First-principles data

| crystal | space group | theory | result |
|---|---|---|---|
| Ni2Al5 | I4/mmm | PBE | unit-cell volume (14 atoms) 196.2 Å³ |
| ordered In0.75Al0.25Sb0.5As0.5 | Pmm2 | r2SCAN | unit cell volume (8 atoms) 241.5 Å³; volume per atom 30.19 Å³ |
| Pt2Cu2Ga | R-3m | PET-OMat-S (machine-learned potential) | cell volume V (hexagonal axes) 213.6 Å³; number of atoms in the cell 15 |
| Cs2KScSb2 | Ibam | r2SCAN+rVV10 | volume of the conventional unit cell 1012 Å³; number of atoms in the cell 24 |
| W8Pt | I4/mmm | PET-MAD-S 1.6 (machine-learned potential) | cell volume 285.6 Å³; number of atoms in the cell 18; volume per atom 15.87 Å³ |
| B-Ta2O5 | - | PBE0 | cell volume V 336.2 Å³; number of formula units Z 4 |
| Ba2NpF8 | C2/m | r2SCAN | unit cell volume (Z = 2) 342.8 Å³; volume per atom 15.58 Å³ |
| Dy4GaSbS9 | Aea2 | LDA | unit cell volume (120 atoms) 2449 Å³ |
| Ag2CdSiSe3S | Cm | HSE06+D3 | cell volume V 380.5 Å³; number of formula units Z 2 |
| MgZn3Te4 | I-42m | HSE06+D3 | unit-cell volume 458.2 Å³; number of formula units Z 2 |
| NiIr2 | I4/mmm | r2SCAN | volume of the conventional unit cell 78.30 Å³; number of formula units Z 2 |
| WPd4 | R-3m | r2SCAN | cell volume (hexagonal axes, Z = 3) 225.8 Å³; volume per atom 15.05 Å³ |